zinc-blende GaAs (space group F-43m) by DFT (PBEsol) => orientation-averaged phonon thermal conductivity at 300 K 37.61 W/m-K, average lattice thermal conductivity of the isotopically pure crystal at 300 K 38.39 W/m-K [measured: thermal conductivity 0.44 W/(cm K)]
zircon-type NbBO₄, temperature: 300 by hybrid DFT (HSE06) => lattice part of the thermal conductivity parallel to c at 300 K (Boltzmann transport theory, HSE06 hybrid DFT) 49.60 W/m-K
CaInSn (space group P63/mmc), at 2 GPa by hybrid DFT (HSE06) => cell volume per atom 25.8 A^3/atom
La2Be2GeO7 (space group P-421m) by DFT (r2SCAN) => refractive index for light polarized perpendicular to the c axis 1.929, refractive index for light polarized along the c axis 1.878
ordered Ta₀.₅Nb₀.₅Rh₃ (space group #123) by PET-OMAD-S (machine-learned potential) => GH 148.6 GPa, VRH-averaged elastic modulus E 374.1 GPa, stiffness matrix element C11 481.1 GPa, stiffness matrix element C12 109.6 GPa, stiffness matrix element C13 185.7 GPa, stiffness matrix element C33 402.4 GPa
Cu₂Au₈In (space group #12) by DFT (r2SCAN) => plasma frequency 7.35 eV, vF,rms 11.3 ×10⁵ m/s, λ × ρ0 10.7 ×10⁻¹⁶ Ω m², minimum plasma frequency 7.18 eV, maximum plasma frequency 7.49 eV, ρ × λ (best axis) 10.2 ×10⁻¹⁶ Ω m²
HoIr₂ (space group #227), (311) surface, top layer half a layer of Ir, then Ho by DFT (r2SCAN) => Δz of surface Ir (positive away from the slab center) -0.34 Å
Si₀.₉₀₆₂₅Sn₀.₀₉₃₇₅/Si₀.₅₉₃₇₅Ge₀.₃₇₅Sn₀.₀₃₁₂₅ heterojunction, coherently strained to (001)-oriented Ge by HSE06 + spin-orbit coupling => conduction-band offset (Si₀.₅₉₃₇₅Ge₀.₃₇₅Sn₀.₀₃₁₂₅ minus Si₀.₉₀₆₂₅Sn₀.₀₉₃₇₅) 0.190 eV, theoretical Eg(Si₀.₅₉₃₇₅Ge₀.₃₇₅Sn₀.₀₃₁₂₅) 0.652 eV
Ba₄CaU₃O₁₂ (space group #12) by hybrid DFT (HSE06) => largest absolute integrated magnetization in any U atomic sphere 1.58 μB
Ta₅Se₈ (space group #12) by DFT (r2SCAN) => avg. Bader charge (Ta) 1.48 e, avg. Bader charge (Se) -0.92 e
Ba₆SrZr(BO₃)₆ (space group #148), Zr-site Nb by r2SCAN with HSE06 band edges (remark: further charges may be stable) => 0–0 transition energy for hole capture starting from charge state 0 3.33 eV, relaxation energy for hole capture in charge state 0 1.20 eV, ⟨ħω⟩ (h⁺ capture, initial q = 0) 85 meV, HR factor S, lower limit (h⁺ capture, charge state 0) 14.1, classical barrier for nonradiative hole capture in charge state 0 0.95 eV, PL peak position for radiative hole capture by the 0 charge state 2.14 eV
VTaCO (space group P-6m2) by DFT (r2SCAN) => D(E) averaged from about 0.2 eV below to about 0.2 eV above EF 0.654 states/eV per atom, average Fermi velocity 3.076 10⁵ m/s, directionally averaged bare plasma frequency 4.248 eV, intraband plasma frequency ωp (E ∥ ab) 4.152 eV, Drude ħω_p (c-axis component) 4.434 eV, ρ0λ averaged over transport directions 10.79 10⁻¹⁶ Ω m²
SeOF₂ (space group #29), at p = 8 GPa by rVV10 => lowest ω_opt(Γ) (< 0 if imaginary) 26.56 cm-1
Y2Ni3Al5 (space group Cmc21) by DFT (r2SCAN) => plasma frequency 3.39 eV, vF,rms 4.08 ×10⁵ m/s, λ × ρ0 18.3 ×10⁻¹⁶ Ω m², minimum plasma frequency 1.59 eV, maximum plasma frequency 4.90 eV, ρ × λ (best axis) 9.14 ×10⁻¹⁶ Ω m²
SrRhGe2Si (space group I4mm), neutral Sr vacancy, 45-atom cell by DFT (PBEsol) => D(E) averaged from about 0.4 eV below to about 0.4 eV above EF 0.399 states/eV per atom
Cd2HgS2Te (space group P3m1) by M11 => theoretical energy gap 4.25 eV
Sc₄HfPt₅ (space group #123) by DFT (r2SCAN) => orbital-resolved DOS at EF for Sc 3d (eV⁻¹ per Sc atom) 0.62, orbital-resolved DOS at EF for Hf 5d (eV⁻¹ per Hf atom) 0.89, orbital-resolved DOS at EF for Pt 5d (eV⁻¹ per Pt atom) 0.27
GaTiVO₆ (space group #102) by DFT (r2SCAN) => absolute value of eQV_zz/h at the titanium nucleus 7.90 MHz, frequency of the uppermost Ti NQR line 1.63 MHz, electric field gradient Vzz at V 2.45 ×10²¹ V/m², ηQ(V) 0.60, absolute value of eQV_zz/h at the vanadium nucleus 3.09 MHz, frequency of the uppermost V NQR line 0.636 MHz
Ba4SrIn6 (space group P-6m2) by DFT (r2SCAN) => electric field gradient Vzz at Sr -3.55 ×10²¹ V/m², ηQ(Sr) 0.00, absolute value of eQV_zz/h at the strontium nucleus 26.1 MHz, frequency of the uppermost Sr NQR line 4.36 MHz
BaMoO3 (space group P63/mmc) by DFT (r2SCAN) => total magnetic moment per atom 0.00 μB per atom
CuAsO₂ (space group #5) by DFT (r2SCAN) (remark: signs depend on the cell's orientation) => electronic contribution to the electro-optic coefficient r32 0.21 pm/V, electronic contribution to the electro-optic coefficient r12 0.81 pm/V, electronic contribution to the electro-optic coefficient r63 -0.40 pm/V, electronic contribution to the electro-optic coefficient r61 0.95 pm/V, electronic contribution to the electro-optic coefficient r43 0.24 pm/V, electronic contribution to the electro-optic coefficient r41 -0.42 pm/V
YAg(110) (Pm3̄m)/As₂S₃(010) (P2₁/c) by r2SCAN+rVV10 (remark: this method failed a lab check: work of separation) => interface separation energy 2.87 J m-2
Nb4AuC2Se (space group P-6m2) by DFT (r2SCAN) => elastic shear modulus 85.0 GPa, E-modulus 221 GPa, Poisson's ratio (μ) 0.30, ρ 9.38 g/cm3, bulk modulus −V(∂P/∂V) 180 GPa, universal elastic anisotropy index 0.74
anosovite-type Ta₃N₅, Ta-site Hf, Wyckoff position 4c at (0, 0.2, 0.25) by hybrid DFT (HSE06) => ε(+3/−1) − Ev 0.77 eV, Ec − ε(+3/−1) 1.47 eV
PtZnGa (space group #189) by PET-OMat-S (machine-learned potential) => E_f -0.46 eV per atom
Fe₅(PO₄)₂(P₂O₇)₂ (space group #4) by hybrid DFT (HSE06) => largest absolute integrated magnetization in any Fe atomic sphere 4.05 μB, largest absolute integrated magnetization in any O atomic sphere 0.12 μB
TaNb₂C₃ (space group #12) by DFT (PBEsol) => D(E) averaged from about 0.4 eV below to about 0.4 eV above EF 0.335 states/eV per atom
CaSi₇N₁₀ (space group #7) by DFT (r2SCAN) (remark: signs depend on the cell's orientation) => r33 Pockels coefficient 2.93 pm/V, r13 Pockels coefficient 2.41 pm/V, r53 Pockels coefficient -1.92 pm/V, r23 Pockels coefficient -1.72 pm/V, r11 Pockels coefficient 0.90 pm/V, r51 Pockels coefficient 0.62 pm/V
UB₄O₈ (space group #15) by r2SCAN+U and HSE06 => ε_inf 3.64, ionic dielectric constant 8.78, RI 1.91, refractive index anisotropy (Δn) 0.071, sub-bandgap reflectance 0.097, electronic polarizability αe 12.4 Å³ per formula unit
Sr2Au3GaGe4 (space group P-4m2) by DFT (r2SCAN) => CIELAB lightness L* 78, CIELAB a* -3, CIELAB yellow-blue coordinate b* 5, chroma in the CIE L*a*b* colour space 6
TlSmS₂ (space group #166) by r2SCAN+rVV10 => basal-plane hole effective mass 0.53 m0, hole eff. mass (c direction) 0.22 m0
V₅RhSi₂ (space group #115) by DFT (r2SCAN) => plasma frequency ωp 3.9 eV, ⟨v_F²⟩^(1/2) 0.33 ×10⁶ m/s, D(EF) including both spins 0.69 per eV per atom, total e–ph coupling constant 0.57, λtr 0.59, λtr-weighted median phonon energy 29 meV